Simulation summary

tetragonal RbNaS (space group P4/nmm, no. 129), barium on the rubidium site (BaRb); r2SCAN+rVV10 with HSE06 band edges (remark: further charges may be stable); donor level (+1/0) above Ev: 3.39 eV; donor ionization energy (+1/0): 0.08 eV
tetragonal Zr8Ta (space group I4/mmm, no. 139); r²SCAN; ρλ product along the least favorable axis: 8.44 ×10⁻¹⁶ Ω m²
orthorhombic Li7Ge2 (space group Cmmm, no. 65); r2SCAN with spin–orbit coupling (remark: The undoped crystal's own electrons and holes change the coefficient by 10 μV/K or more up to 10²¹ per cm³ at 300 K, up to 10²¹ at 600 K and up to 10²¹ at 900 K, and the second set's often at heavier doping and lower temperature too. Those values, of which some even have their sign reversed, hang on the overlap, and on giving electrons and holes the same relaxation time. r2SCAN can close a real gap. HSE06 gives these bands no gap); undoped Seebeck coefficient at 300 K: -5 μV/K; undoped Seebeck coefficient at 600 K: -9 μV/K; undoped Seebeck coefficient at 900 K: -11 μV/K
rhombohedral RbNpPo2 (space group R-3m, no. 166); r2SCAN+rVV10; me*: 0.63 mₑ